First-principles data

matlockite-type strontium fluorobromide in P4/nmm, calculated at 600 K
functional: DFT (r2SCAN)
a-axis lattice thermal conductivity: 1.6 W/(m·K)
lattice thermal conductivity along [010]: 1.6 W/(m·K)
κL along c: 0.89 W/(m·K)

rhombohedral Sr6YGaB6O18 in R-3, hole-type charge carriers
functional: r2SCAN + spin-orbit coupling
remark: The holes are so heavy that they may hop rather than move in bands, which the calculation assumes
Seebeck coefficient at 300 K and a carrier concentration of 1e+18 cm⁻³: 816 μV/K
Seebeck coefficient at 300 K and a carrier concentration of 1e+19 cm⁻³: 618 μV/K
Seebeck coefficient at 300 K and a carrier concentration of 1e+20 cm⁻³: 419 μV/K
Seebeck coefficient at 300 K and a carrier concentration of 1e+21 cm⁻³: 223 μV/K

type-II clathrate Na3Si17
functional: DFT (r2SCAN)
real part of the dielectric constant at a wavelength of 633 nm: 8.4
absorptive part ε2 of the complex permittivity for 633 nm light: 1.3

cubic Al3TiN4 (aluminum titanium nitride) in Pm-3m, dilute Se dopant
functional: DFT (r2SCAN)
remark: it replaces N; with a chemical potential of -2.84 eV for the replaced atom
solution energy referenced to the solute's elemental chemical potential: 4.25 eV

Sc2MgZn in P4/mmm
functional: PET-MAD-S 1.6 (machine-learned potential)
Voigt–Reuss–Hill shear modulus: 36.44 GPa
Hill-averaged Young's modulus: 91.16 GPa
second-order elastic constant C11: 93.66 GPa
second-order elastic constant C12: 46.98 GPa
second-order elastic constant C13: 48.33 GPa
second-order elastic constant C33: 76.80 GPa

LiMnInCl6 in P42nm
functional: r2SCAN+U
distance between the nearest indium and chlorine atoms: 2.52 Å
distance between the nearest manganese and chlorine atoms: 2.52 Å
distance between the nearest lithium and chlorine atoms: 2.53 Å

amorphous Al40O60, B_{i} defect, mean across sites
functional: hybrid DFT (HSE06)
remark: this method missed its lab check; a learned potential made the glass; only 2 of 6 sites gave a value
vertical defect level above Ev, charge state +2 to +1: 4.40 eV
vertical charge transition level below the CBM, charge +2 to +1: 1.00 eV

triclinic YZr4O9 (yttrium zirconium oxide) in P1, at a pressure of 2.5 GPa
functional: DFT (r2SCAN)
atomic volume: 12 Å^3/atom